According to r2SCAN, CsCuC2 [P4_2/mmc, tetragonal] has a volume of the conventional unit cell of 224.1 Å³ and a number of atoms in the cell of 8. According to PBEsol, BaAu2SiTe3Se [P1] has a volume of the conventional unit cell of 238.6 Å³, a number of formula units Z of 1 and a volume per atom of 29.82 Å³. According to HSE06, Ba2CuAuO4 [C2/m, monoclinic] has a volume of the conventional unit cell (16 atoms) of 276.2 Å³. According to PBEsol, ScPdAg [Cmcm, orthorhombic] has a volume of the conventional unit cell of 204.1 Å³ and a number of formula units Z of 4. At the PBEsol level, BaHfPb2O6 [P4mm, tetragonal] shows a volume of the conventional unit cell of 148.8 Å³ and a number of atoms in the cell of 10. At the rev-vdW-DF2 level, aluminum monosulfide (AlS) [R-3m, rhombohedral] shows a volume of the conventional unit cell (hexagonal axes) of 263.5 Å³ and a number of atoms in the cell of 12. At the PBE level, KSrSb [P4/nmm, tetragonal] shows a volume of the conventional unit cell (Z = 2) of 268.2 Å³. At the r2SCAN+rVV10 level, Li4Co7O16 [P2_1, monoclinic] shows a volume of the conventional unit cell of 507.3 Å³, a number of atoms in the cell of 54 and a volume per atom of 9.394 Å³. At the r2SCAN level, Ag2PbS2 [P-3m1] shows a volume of the conventional unit cell of 111.4 Å³ and a number of atoms in the cell of 5. According to r2SCAN+rVV10, MnNiAs [P4/nmm, tetragonal] has a volume of the conventional unit cell of 82.50 Å³ and a number of formula units Z of 2. According to BEEF-vdW, Y4AgAl3 [Pmm2, orthorhombic] has a volume of the conventional unit cell of 197.3 Å³, a number of atoms in the cell of 8 and a volume per atom of 24.67 Å³. According to MS2, Ga2AlP3 [I-4m2, tetragonal] has a volume of the conventional unit cell of 247.8 Å³ and a number of atoms in the cell of 12. At the PBE level, yttrium orthoaluminate (YAlO3) [R-3c, rhombohedral] shows a volume of the conventional unit cell (hexagonal axes) of 311.9 Å³ and a number of atoms in the cell of 30. According to PBEsol, PbSbO2I [Cmcm, orthorhombic] has a volume of the conventional unit cell of 426.2 Å³ and a number of formula units Z of 4. According to r2SCAN, chalcopyrite beryllium silicon nitride has a volume of the conventional unit cell of 133.1 Å³ and a number of formula units Z of 4. According to MACE-MPA-0+D3(BJ) (machine-learned potential), 3R-MoSSe [R3m, rhombohedral] has a volume of the conventional unit cell (hexagonal axes, Z = 3) of 167.8 Å³.